Simulation summary

At the PBEsol level, Hg4CdSe4Te in Imm2, #44 shows a unit cell volume (20 atoms) of 599.5 Å³ and a volume per atom of 29.98 Å³.
According to r2SCAN, LuCo4Au in F-43m, #216 has a unit cell volume (Z = 4) of 332.2 Å³ and a volume per atom of 13.84 Å³.